Calculated properties

Calculations on Rb2LiRhBr6 (P-3m1) with r2SCAN+rVV10 yield a phonon entropy Sph(50 K) of 91 J/(mol K), a phonon entropy Sph(100 K) of 201 J/(mol K), a phonon entropy Sph(200 K) of 348 J/(mol K), a phonon entropy Sph(298 K) of 442 J/(mol K), a phonon entropy Sph(600 K) of 613 J/(mol K) and a phonon entropy Sph(1000 K) of 739 J/(mol K).
Calculations on D019 WCo3 with PBEsol+DMFT yield a linear specific heat coefficient γ of 18.080 mJ/(mol K²).
With PBEsol+DMFT, we obtain for Co5Cu3 (#166) (under biaxial strain of +2.25% in the (0001) plane, other dimensions fixed) a linear specific heat coefficient γ of 205.44 mJ/(mol K²).
Calculations on LaAu2Si2 (I4/mmm) with ab initio molecular dynamics (r2SCAN, at a learned potential's melting point) yield a ΔH_fus (AIMD) of 132.0 kJ/mol, a ΔV_fus/V_solid of 10.0 %, a solid-phase volume Vs at the calculated Tm (AIMD) of 21.12 Å3/atom, a ρ_liq at the calculated Tm (AIMD) of 8.42 g/cc and a liquid-phase Fermi-level DOS from first-principles molecular dynamics at the computed melting point of 0.43 per eV and atom.
With PBEsol+DMFT, we obtain for NbB4 (#12) a linear specific heat coefficient γ of 3.750 mJ/(mol K²).
With r2SCAN+rVV10, we obtain for PbCl2-type BaBrCl (Pnma) a CV,m at 50 K of 38.7 J/(mol K), a CV,m at 100 K of 61.5 J/(mol K), a CV,m at 200 K of 71.1 J/(mol K), a CV,m at 298 K of 73.2 J/(mol K), a CV,m at 600 K of 74.4 J/(mol K) and a CV,m at 1000 K of 74.7 J/(mol K).
Calculations on YV6Sn2Ge4 (#191) with r²SCAN yield a distance to the convex hull of 71 meV per atom, a crystal binding energy relative to isolated atoms of 4.56 eV/atom, a DOS at EF of 0.26 per eV per atom, a Sommerfeld parameter γ from the bare DOS at EF of 8.1 mJ/(mol K²), a crystallographic density Dx of 7.16 g/cc and an E_form (SOC) of -0.392 eV/atom.
Calculations on Ni2CoTeO6 (#146) with r2SCAN+U yield a CV,m at 50 K of 19 J/(mol K), a CV,m at 100 K of 67 J/(mol K), a CV,m at 200 K of 146 J/(mol K), a CV,m at 298 K of 188 J/(mol K), a CV,m at 600 K of 231 J/(mol K) and a CV,m at 1000 K of 242 J/(mol K).
With PBEsol+DMFT, we obtain for Hf2TiCoV4Ge4 (#38) (external pressure of 15 GPa) a linear specific heat coefficient γ of 17.60 mJ/(mol K²).
Calculations on GdRh3C (#221) with r²SCAN yield a CV,m at 50 K of 39.0 J/(mol K), a CV,m at 100 K of 78.0 J/(mol K), a CV,m at 200 K of 104.0 J/(mol K), a CV,m at 298 K of 113.5 J/(mol K), a CV,m at 600 K of 121.5 J/(mol K) and a CV,m at 1000 K of 123.5 J/(mol K).
With r²SCAN, we obtain for MgGa3Sn (Pmmn) a distance to the convex hull of 183 meV per atom, a crystal binding energy relative to isolated atoms of 2.61 eV/atom, a DOS at EF of 0.39 per eV per atom, a Sommerfeld parameter γ from the bare DOS at EF of 4.55 mJ/(mol K²), a crystallographic density Dx of 5.58 g/cc and an E_form (SOC) of 0.089 eV/atom.
With PBEsol+DMFT, we obtain for Ta2WVS8 (#44) a linear specific heat coefficient γ of 18.79 mJ/(mol K²).
With PBEsol+DMFT, we obtain for VSiC2 (#31) (in the unit cell of WSiC2) a linear specific heat coefficient γ of 10.696 mJ/(mol K²).
With r²SCAN, we obtain for YFeSi3 (I4mm) a distance to the convex hull of 51 meV per atom, a crystal binding energy relative to isolated atoms of 5.04 eV/atom, a DOS at EF of 0.38 per eV per atom, a Sommerfeld parameter γ from the bare DOS at EF of 4.45 mJ/(mol K²) and a crystallographic density Dx of 4.86 g/cc.
Calculations on Bi2FeGaO6 (R3) with r2SCAN+U, quasi-harmonic to first order, at constant pressure, with the electrons' part, if any yield a Cp(300 K) from r2SCAN+U of 206 J/(mol K).
Calculations on Co3Ni2 (11-20) (#166) (3.7-Å-thick slab) with PBEsol+DMFT yield a linear specific heat coefficient γ of 134.95 mJ/(mol K²).
Calculations on Sr3Ni (#182) with PBEsol+DMFT yield a linear specific heat coefficient γ of 1.920 mJ/(mol K²).
With PBEsol+DMFT, we obtain for CoPdSi (100) (#129) (3.5-Å-thick slab) a linear specific heat coefficient γ of 34.86 mJ/(mol K²).
Calculations on La2Pd3CuAs4 (P-4m2) with r²SCAN yield a distance to the convex hull of 20 meV per atom, a crystal binding energy relative to isolated atoms of 4.49 eV/atom, a DOS at EF of 0.31 per eV per atom, a Sommerfeld parameter γ from the bare DOS at EF of 7.2 mJ/(mol K²) and a crystallographic density Dx of 8.19 g/cc.
Calculations on Sr7Nb6O21 (#148) with r²SCAN yield a distance to the convex hull of 0.0 meV per atom, a crystal binding energy relative to isolated atoms of 6.44 eV/atom, a DOS at EF of 0.12 per eV per atom, a Sommerfeld parameter γ from the bare DOS at EF of 9.5 mJ/(mol K²) and a crystallographic density Dx of 5.54 g/cc.
Calculations on Cr2PdPt9 (#123) with r²SCAN yield a distance to the convex hull of 3 meV per atom, a crystal binding energy relative to isolated atoms of 5.43 eV/atom, a DOS at EF of 1.30 per eV per atom, a Sommerfeld parameter γ from the bare DOS at EF of 36.6 mJ/(mol K²), a crystallographic density Dx of 18.2 g/cc and an E_form (SOC) of -0.234 eV/atom.
Calculations on AuSbTe2 (#166) with r2SCAN+rVV10 yield a distance to the convex hull of 64 meV per atom, a crystal binding energy relative to isolated atoms of 2.95 eV/atom, a DOS at EF of 0.32 per eV per atom, a Sommerfeld parameter γ from the bare DOS at EF of 3.04 mJ/(mol K²), a crystallographic density Dx of 8.87 g/cc and an E_form (SOC) of -0.029 eV/atom.
Calculations on LaCuMnSe3 (#11) with r²SCAN yield a phonon entropy Sph(50 K) of 31.8 J/(mol K), a phonon entropy Sph(100 K) of 94.8 J/(mol K), a phonon entropy Sph(200 K) of 184.2 J/(mol K), a phonon entropy Sph(298 K) of 240.6 J/(mol K), a phonon entropy Sph(600 K) of 343.8 J/(mol K) and a phonon entropy Sph(1000 K) of 419.4 J/(mol K).
With r2SCAN, harmonic, at constant volume, we obtain for Sr2Au2Sn (Immm) a molar heat capacity at constant volume at 298 K (harmonic, r²SCAN) of 123.0 J/(mol K).